First-principles data

| Crystal | Symmetry | Method | Result |
|---|---|---|---|
| Ag$_2$SiS$_3$ | Cmc2$_1$ | DFT-PBEsol | unit-cell volume 492.4 Å³; number of atoms in the cell 24; volume per atom 20.52 Å³ |
| ZnGa2SiAs3P | Cm | DFT (r2SCAN) | cell volume V (Z = 2) 342.9 Å³; volume per atom 21.43 Å³ |
| intermetallic AgCu$_2$Al | R3m | MACE-MPA-0 (machine-learned potential) | volume of the conventional unit cell (hexagonal axes) 173.7 Å³; number of formula units Z 3; volume per atom 14.48 Å³ |
| intermetallic Zr$_2$Sn | I4/mmm | DFT (r2SCAN) | unit cell volume 274.2 Å³; number of atoms in the cell 12 |
| niobium arsenide | I4$_1$md | DFT-PBEsol | unit cell volume 137.2 Å³; number of formula units Z 4 |
| scandium indium gallium nitride (Sc$_3$In$_2$GaN$_6$) | P-3m1 | DFT-PBEsol | conventional cell volume 135.8 Å³; number of formula units Z 1 |
| La$_4$Sb$_2$N$_2$Se | C2/m | r2SCAN+rVV10 | cell volume (Z = 2) 524.7 Å³ |
| CuAgZnZrSe$_4$ | C2 | SG4 | cell volume V (16 atoms) 381.8 Å³ |
| GaBN$_2$ | P-6m2 | rev-vdW-DF2 | unit cell volume 50.99 Å³; number of atoms in the cell 4 |
| AlB2-type ScB2 | P6/mmm | PET-OMAD-S (machine-learned potential) | unit cell volume 29.48 Å³; number of formula units Z 1; volume per atom 9.828 Å³ |
| KNCO | R3m | PBE0 | conventional cell volume (hexagonal axes, Z = 3) 244.2 Å³ |
| magnesium beryllium cadmium hydride (Mg$_3$Be$_4$CdH$_{16}$) | P-4 | DFT (r2SCAN) | unit-cell volume (24 atoms) 258.0 Å³ |
| mercury tantalum oxide (HgTaO$_3$) | P-31m | r2SCAN+D4 | cell volume V (10 atoms) 181.9 Å³ |
| Al3GaO6 | Pc | hybrid DFT (HSE06) | conventional cell volume 170.6 Å³; number of atoms in the cell 20 |
| strontium iridium rhodium oxide (SrIrRhO$_6$) | P312 | DFT-PBEsol | cell volume 122.4 Å³; number of formula units Z 1; volume per atom 13.60 Å³ |
| β-yttrium fluoride | - | hybrid DFT (HSE06) | unit cell volume (Z = 4) 197.9 Å³ |